DFT results

1. Co₂SiTa₂ (space group #71): DFT (PBE) conventional cell volume 138.8 Å³, number of formula units Z 2, volume per atom 13.88 Å³
2. ordered Hf₀.₇₅Ti₀.₂₅TaCr (space group #10): hybrid DFT (HSE06) conventional cell volume 200.0 Å³, number of atoms in the cell 12, volume per atom 16.66 Å³
3. Sn2TiS2Se4 (space group P3m1): r2SCAN+rVV10 conventional cell volume 216.0 Å³, number of atoms in the cell 9, volume per atom 24.00 Å³
4. NiPd₂Sc₄Zn (space group #166): DFT (PBEsol) conventional cell volume (hexagonal axes, Z = 3) 409.5 Å³
5. B₃V₂ (space group #63): DFT (PBE) conventional cell volume 166.4 Å³, number of atoms in the cell 20
6. Cu₂PdSn (space group #187): DFT (r2SCAN) conventional cell volume 67.16 Å³, number of atoms in the cell 4
7. PtSi (space group Pm-3m): DFT (PBEsol) conventional cell volume (Z = 1) 28.25 Å³
8. AsBiIn₃P (space group #5): SevenNet-0 (machine-learned potential) conventional cell volume 379.9 Å³, number of formula units Z 2
9. GaPSZn (space group #160): r2SCAN+rVV10 conventional cell volume (hexagonal axes) 237.5 Å³, number of formula units Z 3, volume per atom 19.79 Å³
10. Ga2Ta3W3N9 (space group P31m): DFT (r2SCAN) conventional cell volume (17 atoms) 225.8 Å³
11. NaLi2Ba3F9 (space group P63/mmc): DFT (r2SCAN) conventional cell volume 399.3 Å³, number of formula units Z 2
12. ordered Zr₀.₅Ti₀.₅CoP (space group #115): PET-OMat-S+D3(BJ) (machine-learned potential) conventional cell volume (6 atoms) 83.84 Å³
13. Ba3MgTa2O9 (space group P-3m1): AM05 conventional cell volume (15 atoms) 203.6 Å³
14. HSe₅Sr₂U (space group #36): r2SCAN+rVV10 conventional cell volume (36 atoms) 935.6 Å³
15. Mo₂NiRu (space group #139): DFT (r2SCAN) conventional cell volume 109.9 Å³, number of formula units Z 2
16. BaLa4Mg (space group P4/mmm): DFT (r2SCAN) conventional cell volume (Z = 1) 231.7 Å³